| crystal | symmetry | method | remark | mixing energy relative to CaO and ZnO in the Fm-3m structure [meV per atom] |
|---|---|---|---|---|
| ZnCa3O4 | #221 | PET-OMAD-S (machine-learned potential) | doubtful: the cell and its end members may not have kept one structure | 61.62 |